rhombohedral KCoAsO$_4$ in R-3, no. 148; r2SCAN+U; E(VB) − E(VB−1) in the spin channel of the valence-band maximum: 0.00 eV
monoclinic Na$_2$SrPuBr$_8$ in P2/m, no. 10; r2SCAN+rVV10; E(VB) − E(VB−1) in the spin channel of the valence-band maximum: 0.00 eV
trigonal SrCrIrO$_6$ in P312, no. 149; r²SCAN; E(VB) − E(VB−1) in the spin channel of the valence-band maximum: 0.00 eV
trigonal Ba$_3$MnU$_2$S$_9$ in P-3m1, no. 164; r2SCAN+rVV10; E(VB) − E(VB−1) in the spin channel of the valence-band maximum: 0.00 eV
cubic Ba$_2$CoUO$_6$ in Fm-3m, no. 225; r2SCAN+U; E(VB) − E(VB−1) in the spin channel of the valence-band maximum: 0.00 eV
Cu10ZnFe4Sn5S20 in I-42m; r²SCAN; E(VB) − E(VB−1) in the spin channel of the valence-band maximum: 0.00 eV
BaPdIrO6 in P312; r²SCAN; E(VB) − E(VB−1) in the spin channel of the valence-band maximum: 0.13 eV
Y7PdBr12 in R-3; r2SCAN+rVV10; E(VB) − E(VB−1) in the spin channel of the valence-band maximum: 0.08 eV